First-principles data

| Crystal | Symmetry | Method | Absorption cross section per unit volume of a small sphere in water from 400 to 700 nm [μm²/μm³] | Absorption cross section per unit volume of a small sphere in water from 700 to 1350 nm [μm²/μm³] |
|---|---|---|---|---|
| Y$_3$IrPtAgIn$_3$ | P-6 | DFT (r2SCAN) | 16 | 5.5 |